| Crystal | Space group | System | Functional | Remark | Result | lab value |
|---|---|---|---|---|---|---|
| V4CN2 | Cmmm | - | DFT (r2SCAN) | - | atomic volume 9.6 Å³/atom | - |
| cubic ZrN(100) on top of cubic ZrOS(110) | - | - | r²SCAN+rVV10 with HSE06 band edges | this method failed a lab check: a barrier's change between two metals on one substrate | n-type Schottky barrier height 0.51 eV; p-type Schottky barrier height 2.97 eV | - |
| Cu-Au-Zn compound Cu2Au5Zn2 | #12 | - | DFT (r2SCAN) | - | Zn quadrupolar coupling magnitude 8.38 MHz; highest nuclear quadrupole resonance frequency of zinc 2.51 MHz | - |
| AlZnON | #156 | - | DD-RSH-CAM with spin-orbit coupling | - | theoretical Eg^dir − Eg (DD-RSH-CAM) 0.00 eV | - |
| MnPtCoGe | F-43m | - | hybrid DFT (HSE06) | - | atomic volume 14.0 Å³/atom | - |
| CoFeCrO4 | Imma | - | r²SCAN+U | - | saturation magnetization 0.16 T | CoFeCrO4 (spinel, Fd-3m): saturation moment per atom = 0.143 μB |
| diamond-cubic germanium | #227 | complex formed by substitutional As and substitutional As | hybrid DFT (HSE06) | shallow levels aren't counted | highest thermodynamically stable charge state 2 e; lowest stable charge state q_min 0 e | - |
| Ba2GaVO6 | Fm-3m | - | DFT (r2SCAN) | - | ν_VRH 0.258; longitudinal sound velocity vl (polycrystalline) 6.772 km/s; polycrystalline transverse sound velocity 3.866 km/s; Debye temperature from elastic constants 553.9 K | - |
| strontium silver scandium telluride (SrAgScTe3) | #11 | - | r²SCAN with spin–orbit coupling | The undoped crystal's own electrons and holes change the coefficient by 10 μV/K or more up to 10¹⁸ per cm³ at 600 K and up to 10¹⁹ at 900 K, and the second set's often at heavier doping and lower temperature too. Those values hang on the gap, and on giving electrons and holes the same relaxation time. r2SCAN usually makes a gap too narrow. HSE06 gives these bands a gap of 0.81 eV | intrinsic Seebeck coefficient along the least conductive principal axis at 300 K 276 uV/K; intrinsic Seebeck coefficient along the least conductive principal axis at 600 K 221 uV/K; intrinsic Seebeck coefficient along the least conductive principal axis at 900 K 202 uV/K | - |
| orthorhombic Ca2Si | Pnma | (101) surface, ending in CaSi over Ca, from the bulk band edges | hybrid DFT (HSE06) | - | surface electron affinity (EA) 2.51 eV | - |
| Cu4SrAsP2 | #123 | - | DFT (r2SCAN) | - | density of electronic states at εF 0.30 per eV per atom | - |
| iron chromium sulfide | #12 | -2.4% biaxial strain in the (001) plane | hybrid DFT (HSE06) | - | strain energy per atom 11.69 meV/atom; mean in-plane stress (negative in compression) -6.355 GPa | - |
| Zr-Ru-In compound Zr4Ru5In | #123 | - | DFT (r2SCAN) | - | EFG Vzz (In) -6.29 ×10²¹ V/m²; In quadrupolar asymmetry parameter ηQ 0.00; In quadrupolar coupling magnitude 117 MHz; highest nuclear quadrupole resonance frequency of indium 19.6 MHz | - |
| ZnSrAsF | #129 | Zn monovacancy | hybrid DFT (HSE06) | - | transition level ε(−1/−2) measured from the VBM 0.16 eV; transition level ε(−1/−2) measured down from the CBM 1.34 eV | - |
| TlBiS2 | R-3m | - | vdW-DF2 | - | ΔHf -0.53 eV atom⁻¹ | - |
| PbGeIn2F10 | C2 | - | DFT (LDA) | - | electron band mass 0.61 m_0 | - |